- Se-S-As-Si glass (27.7 at.% S, 24 at.% As and 11.5 at.% Si, balance Se): HSE06 (remark: a learned potential made the glass) calculated bandgap without tail states 2.59 eV
- Te-As-Ge-Se glass (39 at.% As, 17 at.% Ge and 4.8 at.% Se, balance Te): HSE06 (remark: a learned potential made the glass) calculated bandgap without tail states 1.443 eV
- amorphous Ge26As16Ga12Se34Te12: HSE06 (remark: a learned potential made the glass) calculated bandgap without tail states 1.690 eV